When zinc-blende gallium monophosphide [F-43m] is calculated with PBE+D3(BJ), the unit cell volume is 165.3 Å³ and the number of atoms in the cell is 8.
When coloradoite (mercury(II) telluride) is calculated with Stillinger-Weber (force field), the unit cell volume is 269.6 Å³ and the number of atoms in the cell is 8.
We ran r²SCAN on YAuO2 [P63/mmc] and found that its unit cell volume is 132.1 Å³ and its number of formula units Z is 2.
When NiCrSrP<sub>2</sub> [F222] is calculated with PBEsol, the unit cell volume (Z = 4) is 333.8 Å³.
We ran r2SCAN+rVV10 on ordered CdTe<sub>0.8</sub>Se<sub>0.2</sub> [P3m1] and found that its unit cell volume (20 atoms) is 666.8 Å³.
When BaPt2Sn [Pnma] is calculated with r²SCAN, the unit cell volume (Z = 4) is 400.8 Å³ and the volume per atom is 25.05 Å³.
When CdAsO<sub>2</sub>Cl [P1] is calculated with HSE06+D3, the unit cell volume (Z = 2) is 176.6 Å³ and the volume per atom is 17.66 Å³.
When CoCuS<sub>2</sub> [P-6m2] is calculated with MACE-MPA-0 (machine-learned potential), the unit cell volume (12 atoms) is 190.4 Å³ and the volume per atom is 15.87 Å³.